First-principles data

[GGA-PBEsol] Ni₄Ga₄SiGe (C2/m): cell volume V = 265.9 Å³, number of atoms in the cell = 20
[r²SCAN] Fe₆AlGaSi₄ (P6/mmm): unit cell volume = 160.6 Å³, number of atoms in the cell = 12, volume per atom = 13.38 Å³
[HSE] CoInGaO₄ (P2/m): unit cell volume = 163.2 Å³, number of formula units Z = 2
[GGA-PBEsol] Ba₂GaSiC₆ (P6̄m2): conventional cell volume (10 atoms) = 162.2 Å³, volume per atom = 16.22 Å³
[BEEF-vdW] FeAg₈ (I4/mmm): cell volume (Z = 2) = 324.5 Å³
[r2SCAN+rVV10] CaPd₂As₂ (I4/mmm): conventional cell volume (10 atoms) = 186.8 Å³
[HSE] ScGaAl8N10 (C2/m): unit-cell volume (40 atoms) = 346.4 Å³, volume per atom = 8.659 Å³
[SevenNet-0 (machine-learned potential)] Rb2ZrBr3Cl3 (Fmm2): unit cell volume (Z = 4) = 1241 Å³